DFT results

Ag3GaSc4 [P4/mmm], gap: HSE06, wavelength: 248, period: 100, width: 30, height: 150 | Meep, on PBEsol | wire grid polarizer contrast ratio at 248 nm 32.1 dB | wire-grid polarizer transmittance at 248 nm 44 %
Ni2O4Pd [Cmmm] | Meep, on r2SCAN+U with the gap of HSE06 | wire grid polarizer contrast ratio at 248 nm 41.4 dB | wire-grid polarizer transmittance at 248 nm 36 %